Computed values

Te on Cd's site in Cd2ZnTe3 (Cc) (site 4a at 0.0 0.25 0.5) was studied in r2SCAN+rVV10 with HSE06 band edges, where its zero-phonon energy for electron capture at a centre of charge +1 equals 1.27 eV, its Franck–Condon shift for electron capture at charge +1 equals 0.41 eV, its mean energy of the phonons coupled to electron capture by a center of charge +1 equals 14 meV, its lower bound on the Huang–Rhys factor S for electron capture in charge state +1 equals 28.6, its configuration-coordinate crossing-point barrier for electron capture by the +1 charge state equals 0.46 eV and its luminescence band maximum for radiative capture of an electron by the defect with charge +1 equals 0.87 eV.
Within r²SCAN, Ba2BiV3O11 (P21/c) is found to have a modulus of rigidity (G) of 23.9 GPa, a Young's modulus of 63.7 GPa, a lateral contraction ratio ν of 0.33, a ρ_calc of 5.12 g/cm³, a bulk modulus of 60.9 GPa and an elastic anisotropy index Aᵁ of 1.7.
Within r²SCAN, monoclinic Pt₄Au₂Si₇ (C2/m) is found to have an ω_p of 3.57 eV, a √⟨v_F²⟩ of 7.05 ×10⁵ m/s, a figure of merit ρ_0λ of 29.5 ×10⁻¹⁶ Ω m², a smallest principal plasma frequency of 1.54 eV, a max. plasma freq. of 5.36 eV and a ρ × λ (best axis) of 13.8 ×10⁻¹⁶ Ω m².
In5GaP4Sb2 (Cm) (+1.6% biaxial strain in the (001) plane) was studied in r²SCAN, where its unit-cell parameter a equals 16.16 Å, its unit-cell parameter b equals 4.323 Å, its lattice constant c equals 10.06 Å, its ρ_calc equals 4.976 g/cm³, its average nearest-neighbor distance equals 2.559 Å and its smallest first-neighbour distance of gallium equals 2.367 Å.
Within r²SCAN, monoclinic rubidium hexatitanate (C2/m) (at 600 kelvin) is found to have a single-grain lattice thermal conductivity κ_l (a axis, 100 nm grain) of 1.6 W m⁻¹ K⁻¹, a lattice thermal conductivity κ_L of an individual 100 nm crystallite along the b axis of 3.0 W m⁻¹ K⁻¹ and a lattice thermal conductivity along the c axis within a single 100 nm grain of 2.2 W m⁻¹ K⁻¹.
Within r²SCAN, orthorhombic Sr₂IrCuGa₄ (Amm2) is found to have a bare Drude plasma energy of 3.93 eV, a minimum Drude plasma frequency over polarization directions of 3.24 eV, a lowest plasmon excitation energy of 13.04 eV, a Q_LSP (−ε′/ε″) at 633 nm of 0.67, a solar absorptance of an opaque sample of 40 % and a T_lum (film thickness 10 nm) of 42 %.
orthorhombic ordered MgZn₀.₅Cd₀.₅PtO₄ (Imm2) (+1% [010] uniaxial strain, lateral dimensions fixed) was studied in PBEsol, where its lowest zone-center optical phonon frequency (negative if imaginary) equals 104.4 cm⁻¹.
Se vacancy in ThOSe (P4/nmm) (in the growth that favours it most) was studied in r2SCAN with HSE06 band edges (remark: further charges may be stable), where its defect formation energy at the valence band maximum (q = +2) equals -2.60 eV and its defect formation energy at the valence band maximum (q = +1) equals -1.08 eV.
trigonal BiMgIO₆ (P312) was studied in r²SCAN, where its B_0 equals 130 GPa.
Within the RPA on formation and cohesion (on r2SCAN's orbitals), rhombohedral lithium antimony hexafluoride (R3̄) is found to have a formation energy E_f at the RPA level of -2.63 eV per atom and a RPA cohesive energy of 3.70 eV per atom.
Within r²SCAN, Ba2Pd4In5 (Fmmm) is found to have a width of the energy range where the principal components of Re ε differ in sign of 0.00 eV and an absorptive part ε_2 of the interband dielectric function averaged from 800 to 2500 nm of 38.
Within r²SCAN, 4H-SiC with an Y₀.₉Ba₀.₁O₀.₈₈N₀.₃₈ overlayer (remark: a learned potential made the glass) is found to have a density of the dielectric of 4.927 g/cm³ and a high-frequency dielectric constant of the insulator of 4.610.
Within r2SCAN+rVV10, RbKGeI4 (I4mm) is found to have an occupation n_4p per Rb atom of 6.0, an occupied Rb 4p band centre relative to the VBM of -11.18 eV, an occupation n_3p per K atom of 6.0, an occupied K 3p band centre relative to the VBM of -14.28 eV, an occupation n_4s per Ge atom of 1.9 and an occupied Ge 4s band centre relative to the VBM of -7.19 eV.
Within r2SCAN + SOC, monoclinic Ba₂Ag₂HfSe₅ (C2/m) (remark: The undoped crystal's own electrons and holes change the coefficient by 10 μV/K or more up to 10¹⁸ per cm³ at 600 K and up to 10¹⁹ at 900 K, and the second set's often at heavier doping and lower temperature too. Those values, of which some even have their sign reversed, hang on the gap, and on giving electrons and holes the same relaxation time. r2SCAN usually makes a gap too narrow. HSE06 gives these bands a gap of 0.85 eV) is found to have an intrinsic S at T = 300 K along the principal axis with the smallest σ of -99 uV/K, an intrinsic S at T = 600 K along the principal axis with the smallest σ of -77 uV/K and an intrinsic S at T = 900 K along the principal axis with the smallest σ of -53 uV/K.
A sheet of MoSn4S10 (C2/m) (1 layer) was studied in HISS, where its largest single-site spin moment (m_max) equals 1.550 Bohr magnetons.
A complex of interstitial F and As at the Si position in low quartz (silicon(IV) oxide) was studied in HSE06 (remark: the host may rearrange around As_Si–F_i(-2)), where its transition level (-2/0) above E_v equals 5.55 eV and its transition level (-2/0) below E_c equals 2.23 eV.